Calculated properties

Crystal; Space group; Case; Method; Effective plasma frequency ω_p from the DMFT optical spectral weight below 0.5 eV [eV]
LiMn3Te4; Pm-3m; double counting: following, bands: r2scan, kelvin: 600, wavelength: 5000; r2SCAN+DMFT at 600 K with no U on the anions, paramagnetic, from the conductivity under 0.5 eV; 2.52